Simulation summary

| formula | space group | system | functional | remark | result |
|---|---|---|---|---|---|
| V3O4F2 | Pmn2_1 | - | PBEsol+U | - | largest longitudinal piezoelectric stress constant 0.12 C/m2; piezoelectric coefficient d33 maximized over crystal orientation 1.4 pC/N; max. shear d coefficient 3.1 pC/N; absolute value of the hydrostatic piezoelectric modulus dh 0.3 pC/N; largest longitudinal piezoelectric voltage constant 6.0 mV m/N; max. coupling kt² 0.0 % |
| AuAgBa4O6 | Cmcm | Au self-interstitial, at the defect's most favorable μ limit | r2SCAN with HSE06 band edges | further charges may be stable | ΔEf(q = 0) with the Fermi energy at the VBM 3.73 eV; ΔEf(q = -1) with the Fermi energy at the VBM 5.96 eV |
| TaHf3S6TeSe | Cm | - | rVV10 | - | ΔEf -1.35 eV/atom |
| InPt2ScSr | I-4m2 | - | DFT-r2SCAN | - | real permittivity ε′ at 633 nm 1.4; imaginary part of the dielectric constant at a wavelength of 633 nm 14 |
| V2Ti | - | (10-10) thin film, roughly 13 Å in thickness, outermost V sites occupied by Nb | DFT-PBEsol | - | mean density of states in a window of roughly ±0.2 eV centred on EF 1.649 states/eV per atom |
| CrLaBaO4 | I4mm | - | r2SCAN+U and HSE06 | - | highest electromechanical coupling k² in the thickness-shear mode 5.5 %; max. e31,f (clamped film) 1.05 C/m2; maximum harvesting FOM (e31,f)²/(ε_0ε_r) 5.0 GPa |
| AgTl3Cs2F12 | R-3m | - | r2SCAN shifted to the HSE06 gap | - | static refractive index n(0) 1.56; optical permittivity ε_opt 2.44; n at 589 nm 1.59; long-wavelength birefringence 0.052; birefringence at a wavelength of 589 nm 0.056; direct absorption onset at α = 1 μm⁻¹ 2.97 eV |
| ordered Ga0.875Al0.125Sb | F-43m | hole transport | r2SCAN + SOC | The undoped crystal's own electrons and holes change the coefficient by 10 μV/K or more up to 10¹⁸ per cm³ at 600 K and up to 10¹⁹ at 900 K, and the second set's often at heavier doping and lower temperature too. Those values, of which some even have their sign reversed, hang on the gap, and on giving electrons and holes the same relaxation time. r2SCAN usually makes a gap too narrow. HSE06 gives these bands a gap of 0.76 eV | peak τ-scaled power factor σS²/τ at 300 K 4.7 ×10¹⁰ W/(m K² s); peak τ-scaled power factor σS²/τ at 600 K 18 ×10¹⁰ W/(m K² s); peak τ-scaled power factor σS²/τ at 900 K 35 ×10¹⁰ W/(m K² s) |
| AlNb5Ta6 | Immm | - | DFT-r2SCAN | - | real permittivity ε′ at 633 nm -9.2; imaginary part of the dielectric constant at a wavelength of 633 nm 15 |
| ZnPdHo | P-62m | - | DFT-r2SCAN | - | real permittivity ε′ at 633 nm -7.7; imaginary part of the dielectric constant at a wavelength of 633 nm 12 |
| TaGaZn2N4 | Pmn2_1 | - | r2SCAN + SOC | - | VB spin splitting 3 meV; CB spin splitting 0.00 meV |
| Li31Zr16N31 | Cm | - | DFT-HSE06 | - | theoretical Eg 1.30 eV |